Calculations on In₂TeS (space group R-3m) with PBEsol yield a unit cell volume (hexagonal axes) of 304.5 Å³ and a number of formula units Z of 3.
With r2SCAN, we obtain for MoPt2-type CrNi₂ (space group Immm) a unit cell volume of 63.34 Å³ and a number of formula units Z of 2.
Calculations on TlI₃ (space group Pnma) with PBEsol yield a unit cell volume of 612.0 Å³ and a number of formula units Z of 4.
With r2SCAN, we obtain for Mo₃Pd₂ (space group I4/mmm) a unit cell volume of 151.4 Å³ and a number of atoms in the cell of 10.
With r2SCAN, we obtain for ZrIn₃SiTe (space group P4/nmm) a unit cell volume of 292.4 Å³ and a number of atoms in the cell of 12.
Calculations on TiTa₃N₄ (space group P-6m2) with PBEsol yield a unit cell volume of 83.09 Å³ and a number of formula units Z of 1.
Calculations on Pb₃MgS₄ (space group Pmm2) with PET-OMat-S (machine-learned potential) yield a unit cell volume of 206.0 Å³ and a number of formula units Z of 1.
Calculations on TiCoCuAl (space group Pmmm) with PET-OMat-S (machine-learned potential) yield a unit cell volume (4 atoms) of 52.56 Å³ and a volume per atom of 13.14 Å³.
Calculations on NbVMoSi₂ (space group Cmmm) with r2SCAN yield a unit cell volume (Z = 4) of 288.5 Å³.
With r2SCAN, we obtain for Zr₄Fe₄AlGa (space group C2/m) a unit cell volume of 320.6 Å³ and a number of formula units Z of 2.
With HSE06, we obtain for NbNi (space group P4/nmm) a unit cell volume of 57.05 Å³, a number of formula units Z of 2 and a volume per atom of 14.26 Å³.
With r2SCAN, we obtain for Sc2TiAl (space group Cmcm) a unit cell volume of 961.9 Å³, a number of atoms in the cell of 48 and a volume per atom of 20.04 Å³.